Simulation summary

spinel Ni2GeO4, O 1s, reference: IrO2, in space group 136
functional: r²SCAN
binding energy from the valence band top: 529.74 eV
binding energy shift: -0.26 eV
initial state part of the shift: -1.79 eV
screening part of the shift: 1.53 eV

Ca3Fe3N5 (space group P-1), Ca 2p core level, reference: calcium, in space group 225
functional: r²SCAN
binding energy from the valence band top: 345.19 eV
binding energy shift: -1.01 eV
initial state part of the shift: -2.30 eV
screening part of the shift: 1.29 eV

ZrVO4 (space group No. 13), O 1s, reference: IrO2, in space group 136
functional: r²SCAN
binding energy from the valence band top: 529.60 eV
binding energy shift: -0.40 eV
initial state part of the shift: -1.45 eV
screening part of the shift: 1.05 eV

double perovskite Ba2YNbO6, O 1s
functional: HSE06
binding energy from the valence band top: 526.15 eV

Ge2TeSe (space group No. 166), Te 3d, reference: NiTe2, in space group 164
functional: r²SCAN
binding energy from the valence band top: 572.87 eV
binding energy shift: 0.25 eV
initial state part of the shift: -0.18 eV
screening part of the shift: 0.42 eV

ScAlN2 (space group No. 26), Al 2p3/2
functional: HSE06
binding energy from the valence band top: 70.95 eV

CuAl3P2Se2 (space group P-4m2), Se 3d core level, reference: 2H-NbSe2, in space group 194
functional: r²SCAN
binding energy from the valence band top: 54.46 eV
binding energy shift: 1.36 eV
initial state part of the shift: 0.51 eV
screening part of the shift: 0.85 eV

K3TaF8 (space group No. 186), Ta 4f7/2
functional: HSE06
binding energy from the valence band top: 25.19 eV

Zn2TeSe (space group No. 115), Zn 2p, reference: zinc, in space group 194
functional: r²SCAN
binding energy from the valence band top: 1021.53 eV
binding energy shift: -0.27 eV
initial state part of the shift: -1.26 eV
screening part of the shift: 0.99 eV

In7GaO12 (space group No. 15), Ga 2p, reference: gallium, in space group 64
functional: r²SCAN
binding energy from the valence band top: 1115.27 eV
binding energy shift: -1.13 eV
initial state part of the shift: -3.17 eV
screening part of the shift: 2.04 eV

Sn7GeO16 (space group No. 71), Ge 3d5/2
functional: HSE06
binding energy from the valence band top: 28.55 eV

zinc-blende ZnS (space group F-43m), S 2p core level, reference: 2H-TaS2, in space group 194
functional: r²SCAN
binding energy from the valence band top: 161.01 eV
binding energy shift: 0.20 eV
initial state part of the shift: -0.59 eV
screening part of the shift: 0.78 eV

In6WO12 (space group No. 148), In 3d5/2
functional: HSE06
binding energy from the valence band top: 439.14 eV

AgAlS2 (space group No. 156), S 2p3/2
functional: HSE06
binding energy from the valence band top: 160.22 eV

chalcopyrite AgAlSe2, Se 3d, reference: 2H-NbSe2, in space group 194
functional: r²SCAN
binding energy from the valence band top: 53.65 eV
binding energy shift: 0.55 eV
initial state part of the shift: -0.32 eV
screening part of the shift: 0.87 eV

CaWO4 (space group No. 88), O 1s, reference: IrO2, in space group 136
functional: r²SCAN
binding energy from the valence band top: 528.14 eV
binding energy shift: -1.86 eV
initial state part of the shift: -3.50 eV
screening part of the shift: 1.64 eV